Measurements on Nb0.058Mo0.346Re0.139Ru0.380Rh0.077 (hcp) yield a Sommerfeld coefficient of 3.7 mJ/(mol K²).
By experiment, one obtains for CeCu2Si2 a Sommerfeld coefficient of 1100 mJ/(mol K²).
By experiment, one obtains for Pt0.72Fe0.28 a Sommerfeld coefficient of 2.8 mJ/(mol K²).
Measurements on Ti (P63/mmc, α (hcp)) yield a Sommerfeld coefficient of 3.41 mJ/(mol K²).
By experiment, one obtains for USn3 (Pm-3m, AuCu3 type) a Sommerfeld coefficient of 170 mJ/(mol K²).
By experiment, one obtains for In (tetragonal) a Sommerfeld coefficient of 1.81 mJ/(mol K²).
Measurements on UPt2 (polycrystal) yield a Sommerfeld coefficient of 77.1 mJ/(mol K²).
Measurements on YbCo2Zn20 (magnetic C/T below 0.2 K, zero field, heavy fermion) yield a Sommerfeld coefficient of 8050 mJ/(mol K²).
By experiment, one obtains for Mg a Sommerfeld coefficient of 1.33 mJ/(mol K²).
Measurements on Li2Pd3B (normal state in magnetic field) yield a Sommerfeld coefficient of 9.48 mJ/(mol K²).
Measurements on CeCu2Ge2 yield a Sommerfeld coefficient of 100 mJ/(mol K²).
Measurements on CePdAl (zero field, 4f part, extrapolated to 0 K) yield a Sommerfeld coefficient of 249.9 mJ/(mol K²).
By experiment, one obtains for UPt3 (normal state, sample with Tc 0.40 K) a Sommerfeld coefficient of 424 mJ/(mol K²).
By experiment, one obtains for CeSn3 (AuCu3 type) a Sommerfeld coefficient of 52.8 mJ/(mol K²).
By experiment, one obtains for NpFe4P12 (Im-3, filled skutterudite) a Sommerfeld coefficient of 10 mJ/(mol K²).
By experiment, one obtains for Ag a Sommerfeld coefficient of 0.65 mJ/(mol K²).
Measurements on PuRh2 (Fd-3m, MgCu2 type) yield a Sommerfeld coefficient of 144.9 mJ/(mol K²).
Measurements on Nb0.2Mo0.8 (Im-3m, bcc) yield a Sommerfeld coefficient of 1.49 mJ/(mol K²).
By experiment, one obtains for Zn a Sommerfeld coefficient of 0.586 mJ/(mol K²).
By experiment, one obtains for Mo (natural isotopic composition, calorimetric) a Sommerfeld coefficient of 1.73 mJ/(mol K²).
By experiment, one obtains for NbC0.908 (pressed powder) a Sommerfeld coefficient of 2.52 mJ/(mol K²).
By experiment, one obtains for Sc3CoC4 a Sommerfeld coefficient of 5.704 mJ/(mol K²).
By experiment, one obtains for Ag a Sommerfeld coefficient of 0.7 mJ/(mol K²).
By experiment, one obtains for Re0.56Nb0.11Zr0.11Hf0.11Ti0.11 (P63/mmc, hcp) a Sommerfeld coefficient of 2.77 mJ/(mol K²).